Calculated properties

We ran DFT (PBEsol) on orthorhombic WSnS3Se in Ima2 and found that its volume of the unit cell is 561.5 Å³ and its number of atoms in the cell is 24.
When monoclinic SnSi4Ge4C in Cm is calculated with DFT (r2SCAN), the unit cell volume (20 atoms) is 398.6 Å³.
When 1T-zirconium(IV) telluride in P-3m1 is calculated with DFT (r2SCAN), the unit-cell volume is 97.68 Å³, the number of atoms in the cell is 3 and the volume per atom is 32.56 Å³.
When monoclinic RhPt2Cu8 intermetallic in C2/m is calculated with DFT (PBEsol), the unit-cell volume is 271.0 Å³ and the number of formula units Z is 2.
When monoclinic chromium tin silicide Cr2SnSi3 in C2 is calculated with DFT (PBEsol), the unit cell volume is 160.5 Å³, the number of formula units Z is 2 and the volume per atom is 13.38 Å³.
When tetragonal Sc3CoRuNi intermetallic in I4/mmm is calculated with mBEEF (remark: doubtful: a missing or small moment may come from starting with too little spin, or none), the cell volume (Z = 4) is 378.0 Å³.
When monoclinic strontium nickel silicide SrNiSi2 in C2/m is calculated with DFT (r2SCAN), the conventional cell volume (8 atoms) is 151.5 Å³.
We ran DFT (r2SCAN) on tetragonal Cu2Sb (dicopper antimonide) in P4/nmm and found that its conventional cell volume is 97.08 Å³ and its number of atoms in the cell is 6.
When hexagonal strontium nickel copper arsenide Sr2NiCuAs2 in P-6m2 is calculated with GAM, the unit cell volume (6 atoms) is 140.0 Å³.
When monoclinic CaTe2O5 in P2_1/c is calculated with DFT (r2SCAN), the cell volume is 546.9 Å³ and the number of formula units Z is 4.
When orthorhombic cesium telluride CsTe in Immm is calculated with DFT (r2SCAN), the volume of the conventional unit cell (8 atoms) is 474.6 Å³.
We ran DFT (r2SCAN) on tetragonal silver strontium copper oxide Ag4SrCu2O8 in I4/mmm and found that its cell volume is 464.7 Å³, its number of atoms in the cell is 30 and its volume per atom is 15.49 Å³.
We ran DFT (PBEsol) on orthorhombic hafnium tin oxide HfSnO4 in Cmmm and found that its unit cell volume (12 atoms) is 148.4 Å³.
When trigonal Na3H2F in P-3m1 is calculated with PET-MAD-S 1.6 (machine-learned potential), the unit cell volume (6 atoms) is 77.79 Å³ and the volume per atom is 12.97 Å³.
We ran DFT (r2SCAN) on Sr2CrO3 in Immm and found that its cell volume (Z = 2) is 180.7 Å³ and its volume per atom is 15.06 Å³.
When Pb2HgS2Cl2 in C2/m is calculated with SevenNet-l3i5 (machine-learned potential), the volume of the unit cell (14 atoms) is 452.6 Å³ and the volume per atom is 32.33 Å³.